Simulation summary

Within DFT (r2SCAN), Ti6MoFe [#139] (+1.5% uniaxial strain along [001]) is found to have a unit-cell parameter a of 4.340 Å, a unit cell dimension c of 13.53 Å, a crystal density of 5.722 g/cm3, a mean NN distance of 2.688 Å, a shortest Mo–neighbor distance in the first coordination shell of 2.621 Å and a maximum distance from Mo to its first-shell neighbors of 2.621 Å. Within DFT (r2SCAN), Mn2TaSe6 [P-31m] is found to have a crystal density of 6.10 g/cm3, a formation energy with respect to competing phases of 27 meV atom⁻¹, a cohesive energy (E_coh) of 4.03 eV atom⁻¹ and a density of states at the Fermi level of 0.38 per eV per atom. Within r2SCAN+U, CrNbO4 [#109] (at 300 K) is found to have a κL along a in a single 100 nm grain of 5.9 W/m-K, a lattice contribution to the thermal conductivity along b within one grain of size 100 nm of 5.9 W/m-K and a c-axis lattice thermal conductivity of a single 100 nm grain of 7.4 W/m-K. Within hybrid DFT (HSE06), a V_Al center in ZnAl2Te4 [#82] (site 2b at 0 0 0.5) (remark: further charges may be stable) is found to have a (-/2-) charge transition level above the VBM of 1.15 eV, a (-/2-) charge transition level below the CBM of 1.29 eV, a (2-/3-) charge transition level above the VBM of 1.49 eV and a (2-/3-) charge transition level below the CBM of 0.95 eV. Na2HgI4 [Fd-3m] was studied in r2SCAN+rVV10 shifted to the HSE06 gap, where its n(0) equals 2.06, its high-frequency dielectric constant ε∞ equals 4.24, its n at 589 nm equals 2.24, its lowest photon energy with direct absorption coefficient α_dir ≥ 1 μm⁻¹ equals 2.27 eV, its computed excess of the optical onset over the energy gap equals 0.03 eV and its lowest photon energy with direct absorption coefficient α_dir ≥ 10 μm⁻¹ equals 3.11 eV. Co2PdPt6 [#12] was studied in DFT (r2SCAN), where its magnetization equals 0.58 T and its DOS spin polarization at EF equals -41 %. Within PET-OMAD-S (machine-learned potential), Sn6GeSi3 [#160] is found to have a bulk modulus of 51 GPa. NdNiSi2 [#63] was studied in DFT (r2SCAN), where its density of states at the Fermi level equals 0.40 per eV per atom. Within r2SCAN+rVV10, WMoSe2S2 [#164] (at 600 K) is found to have a κ-weighted median phonon group velocity for transport along the least conductive direction of 1.4 km/s and a median lifetime of heat-carrying phonons along the direction of lowest thermal conductivity of 67 ps. Cr(PO4)F [#15] (at 300 K) was studied in r2SCAN+U, where its lattice thermal conductivity κL in the a direction equals 6.7 W/m-K, its lattice thermal conductivity κl in the b direction equals 6.4 W/m-K and its κ_lat (c axis) equals 7.9 W/m-K. C16H12FNO3 [P-1] was studied in r2SCAN+rVV10, where its nearest-neighbour bond length d(H–O) equals 0.98 Å, its nearest-neighbour bond length d(H–N) equals 1.03 Å, its nearest-neighbour bond length d(C–H) equals 1.08 Å, its nearest-neighbour bond length d(C–O) equals 1.22 Å, its nearest-neighbour bond length d(C–F) equals 1.35 Å and its first-neighbor distance r(C–C) equals 1.38 Å. CaZn2GaAl [#44] was studied in DFT (r2SCAN), where its shear modulus μ equals 37.7 GPa, its modulus of elasticity in tension equals 95.3 GPa, its Poisson ratio equals 0.26, its crystal density equals 4.71 g/cm3, its inverse volume compressibility equals 66.7 GPa and its elastic anisotropy index Aᵁ equals 0.41. Ta4InC2S [P-6m2] was studied in DFT (r2SCAN), where its per-atom electron population of the occupied C(2p) states equals 3.3, its carbon 2p band centre (filled states only, Fermi level at zero) equals -5.54 eV, its per-atom electron population of the occupied S(3p) states equals 4.5 and its sulfur 3p band centre (filled states only, Fermi level at zero) equals -6.43 eV. Within DFT (r2SCAN), ZrWSn2S8 [C2/m] is found to have a min. optical phonon freq. at Γ (imag. as negative) of -64.67 cm-1. Within DFT (r2SCAN), YBi2O4Cl [#123] (at 600 K) is found to have a κ-weighted median phonon group velocity for transport along the least conductive direction of 1.3 km/s and a median lifetime of heat-carrying phonons along the direction of lowest thermal conductivity of 12 ps. Within DFT (r2SCAN), Y2Pd4CuGa3 [#115] is found to have a bare conduction-electron plasma energy Ep of 4.51 eV, a smallest eigenvalue of the unscreened plasma frequency tensor of 3.77 eV, a lowest plasmon frequency of 12.95 eV, a Q_LSP (−ε′/ε″) at 633 nm of 0.95, a solar absorptivity of the opaque material of 34 % and a luminous transmittance T_lum for a 10 nm thin film of 42 %. Within DFT (r2SCAN), YScAgAu [#99] is found to have a per-atom electron population of the occupied Au(5d) states of 9.6 and a gold 5d band centre (filled states only, Fermi level at zero) of -5.15 eV. Within r2SCAN+rVV10 shifted to the HSE06 gap, C10H15N3O4 [#7] is found to have a n(0) of 1.84, a high-frequency dielectric constant ε∞ of 3.38, a n at 589 nm of 2.04, a long-wavelength refractive-index anisotropy of 0.555, a Δn at 589 nm of 0.924 and an Abbe coefficient of 2.9. Nb3Si2 [#127] (-1.6% biaxial strain in the (100) plane) was studied in MACE-MPA-0 (machine-learned potential), where its volume per atom equals 15 Å3/atom. Ta3Nb5 [#123] was studied in DFT (r2SCAN), where its shear modulus μ equals 41 GPa and its modulus of elasticity in tension equals 115 GPa. Rb6SeI2Br2 [#12] was studied in r2SCAN+rVV10, where its per-atom electron population of the occupied Rb(4p) states equals 6.0, its barycentre of the filled part of the Rb 4p band referenced to the valence band edge Ev equals -11.02 eV, its per-atom electron population of the occupied Se(4p) states equals 5.4, its barycentre of the filled part of the Se 4p band referenced to the valence band edge Ev equals -0.07 eV, its per-atom electron population of the occupied I(5p) states equals 5.7 and its barycentre of the filled part of the I 5p band referenced to the valence band edge Ev equals -2.21 eV. Within DFT (PBEsol), TaFeP [#62] is found to have an average DOS within approximately ±0.4 eV of the Fermi level of 0.437 states/eV per atom. Within DFT (PBEsol), Cs2NaIrCl6 [#225] (on the lattice of Cs2AgIrCl6) is found to have a computed electronic band gap of 1.5 eV. Within DFT (r2SCAN), Ni4Pt3Zn [#51] is found to have a density of states at the Fermi level of 0.75 per eV per atom.